Calculations on rhombohedral Pt-Zn-Ga compound Pt₃Zn₃Ga in R-3m with DFT (r2SCAN) yield an interband ε_2 at 3 eV of 9.1 and an interband ε_2 at 5 eV of 5.4.

With DFT (r2SCAN), we obtain for tetragonal Ti-Zn-Al compound TiZn₂Al in P4/mmm an interband ε_2 at 3 eV of 9.7 and an interband ε_2 at 5 eV of 20.

With DFT (r2SCAN), we obtain for tetragonal Sr-Mg-Ru-Ga compound SrMgRuGa₂ in P4/mmm an interband ε_2 at 3 eV of 15 and an interband ε_2 at 5 eV of 6.0.

With DFT (r2SCAN), we obtain for Y3NiGa10 in Pmmm an interband ε_2 at 3 eV of 20 and an interband ε_2 at 5 eV of 9.3.

With DFT (r2SCAN), we obtain for hexagonal titanium niobium tin carbide (TiNbSnC) in P6₃mc an interband ε_2 at 3 eV of 15 and an interband ε_2 at 5 eV of 13.

Calculations on tetragonal Ni-Rh-Cu compound NiRhCu₂ in P4mm with DFT (r2SCAN) yield an interband ε_2 at 3 eV of 12 and an interband ε_2 at 5 eV of 5.0.

With DFT (r2SCAN), we obtain for orthorhombic La-Ni-Al compound La₂Ni₄Al₅ in Fmmm an interband ε_2 at 3 eV of 13 and an interband ε_2 at 5 eV of 8.4.

Calculations on WH in P63/mmc with DFT (r2SCAN) yield an interband ε_2 at 0.5 eV of 36, an interband ε_2 at 0.75 eV of 33, an interband ε_2 at 1 eV of 23, an interband ε_2 at 1.25 eV of 18, an interband ε_2 at 1.5 eV of 16 and an interband ε_2 at 2 eV of 15.

Calculations on tetragonal calcium scandium rhodium boride (Ca₂ScRh₅B₂) in P4/mbm with DFT (r2SCAN) yield an interband ε_2 at 0.5 eV of 107, an interband ε_2 at 0.75 eV of 40, an interband ε_2 at 1 eV of 18, an interband ε_2 at 1.25 eV of 16, an interband ε_2 at 1.5 eV of 16 and an interband ε_2 at 2 eV of 17.

With DFT (r2SCAN), we obtain for Hf4C2TeSe in P-6m2 an interband ε_2 at 3 eV of 8.4 and an interband ε_2 at 5 eV of 10.

With DFT (r2SCAN), we obtain for tetragonal hafnium vanadium platinum nitride (Hf₂VPtN) in P4/mmm an interband ε_2 at 0.5 eV of 46, an interband ε_2 at 0.75 eV of 30, an interband ε_2 at 1 eV of 26, an interband ε_2 at 1.25 eV of 21, an interband ε_2 at 1.5 eV of 20 and an interband ε_2 at 2 eV of 20.

With DFT (r2SCAN), we obtain for cubic Hf-Rh-Pd-Al compound HfRhPdAl in F-43m an interband ε_2 at 3 eV of 12 and an interband ε_2 at 5 eV of 13.

With DFT (r2SCAN), we obtain for Mg5Au2 in Ibam an interband ε_2 at 3 eV of 5.5 and an interband ε_2 at 5 eV of 2.5.

With DFT (r2SCAN), we obtain for Ta2B in I4/mcm an interband ε_2 at 0.5 eV of 40, an interband ε_2 at 0.75 eV of 30, an interband ε_2 at 1 eV of 26, an interband ε_2 at 1.25 eV of 25, an interband ε_2 at 1.5 eV of 23 and an interband ε_2 at 2 eV of 20.

With DFT (r2SCAN), we obtain for Sc3PSe2 in C2/m an interband ε_2 at 3 eV of 5.5 and an interband ε_2 at 5 eV of 8.9.

Calculations on tetragonal ordered Hf₀.₅Ti₂.₅Zn₂ in P4/mmm with DFT (r2SCAN) yield an interband ε_2 at 3 eV of 11 and an interband ε_2 at 5 eV of 5.8.

With r²SCAN+rVV10, we obtain for tetragonal Ba-Pd-Bi compound BaPd₂Bi₂ in P4/nmm an interband ε_2 at 3 eV of 9.3 and an interband ε_2 at 5 eV of 7.0.

With DFT (r2SCAN), we obtain for RhZn15 in P-6m2 an interband ε_2 at 0.5 eV of 138, an interband ε_2 at 0.75 eV of 63, an interband ε_2 at 1 eV of 33, an interband ε_2 at 1.25 eV of 24, an interband ε_2 at 1.5 eV of 27 and an interband ε_2 at 2 eV of 30.

Calculations on BaRhAl in Pnma with DFT (r2SCAN) yield an interband ε_2 at 3 eV of 8.8 and an interband ε_2 at 5 eV of 3.7.

Calculations on tetragonal yttrium rhodium gallium silicide (Y₂Rh₄GaSi₃) in P-4m2 with DFT (r2SCAN) yield an interband ε_2 at 3 eV of 9.7 and an interband ε_2 at 5 eV of 7.2.

With DFT (r2SCAN), we obtain for Ta7Ir6B8 in P6/m an interband ε_2 at 0.5 eV of 68, an interband ε_2 at 0.75 eV of 59, an interband ε_2 at 1 eV of 42, an interband ε_2 at 1.25 eV of 44, an interband ε_2 at 1.5 eV of 38 and an interband ε_2 at 2 eV of 27.

With DFT (r2SCAN), we obtain for tetragonal Ni-Zn-Al compound Ni₃Zn₂Al in P4/mmm an interband ε_2 at 3 eV of 6.7 and an interband ε_2 at 5 eV of 8.1.

With DFT (r2SCAN), we obtain for tetragonal Fe-Pt compound FePt₂ in I4/mmm an interband ε_2 at 0.5 eV of 36, an interband ε_2 at 0.75 eV of 36, an interband ε_2 at 1 eV of 37, an interband ε_2 at 1.25 eV of 35, an interband ε_2 at 1.5 eV of 36 and an interband ε_2 at 2 eV of 27.

Calculations on orthorhombic ordered CaMg₀.₅Zn₂.₅ in Cmcm with DFT (r2SCAN) yield an interband ε_2 at 3 eV of 7.3 and an interband ε_2 at 5 eV of 3.8.